First-principles data

When Y$_4$AsPSe$_2$ (No. 10) is calculated with r2SCAN meta-GGA, the superconducting temperature at other mu star (0.10) is 0.00 K and the superconducting temperature at other mu star (0.16) is 0.00 K. We ran r2SCAN meta-GGA on Sr3Ag (P4/mmm) and found that its cohesive energy is 2.17 eV/atom and its density is 3.66 g/cm³. When BaPr$_2$ZnS$_5$ (No. 140) is calculated with r2SCAN meta-GGA, the shear modulus is 36.4 GPa, the Young's modulus is 92.3 GPa, the Poisson ratio is 0.27, the density is 4.96 g/cm³, the hydrostatic bulk modulus is 65.8 GPa and the universal anisotropy index is 0.06. We ran r2SCAN meta-GGA on Ra$_2$Si$_5$N$_8$ (No. 31) and found that its volume is 13 Å³/atom. When Sr3MnSi2O8 (P-3m1) is calculated with HSE06 hybrid DFT, the theoretical least direct gap is 4.97 eV. We ran r2SCAN+rVV10 on Y$_2$GeSe$_4$ (No. 227) and found that its elastic constant (C11) is 64.8 GPa, its elastic constant (C12) is 45.5 GPa and its elastic constant (C44) is 8.7 GPa. We ran r2SCAN+SOC on TlAgSe (No. 62) (remark: The undoped crystal's own electrons and holes change the coefficient by 10 μV/K or more up to 10¹⁸ per cm³ at 600 K and up to 10¹⁹ at 900 K, and the second set's often at heavier doping and lower temperature too. Those values, of which some even have their sign reversed, hang on the gap, and on giving electrons and holes the same relaxation time. r2SCAN usually makes a gap too narrow. HSE06 gives these bands a gap of 0.99 eV) and found that its undoped conductivity over relaxation time (600 K) is 0.0061 ×10¹⁸ per Ω m s and its undoped conductivity over relaxation time (900 K) is 0.14 ×10¹⁸ per Ω m s. When CaMnFeP$_2$ (No. 119) is calculated with r2SCAN meta-GGA, the magnetisation is 0.14 T and the spin polarisation at Fermi level is 66 %.